When Bi₂Ti₃ [R-3m] is calculated with DFT (r2SCAN), the 3d-projected electron count per Ti site in the occupied bands is 3.0, the E_F-referenced center of mass of the occupied Ti 3d partial DOS is -1.36 eV, the 6s-projected electron count per Bi site in the occupied bands is 1.7, the E_F-referenced center of mass of the occupied Bi 6s partial DOS is -11.41 eV, the 6p-projected electron count per Bi site in the occupied bands is 3.6 and the E_F-referenced center of mass of the occupied Bi 6p partial DOS is -3.18 eV.

When LiAgBi2Se4 [P2/m] is calculated with evGW@r²SCAN, the computed minimum direct band gap is 1.438 eV.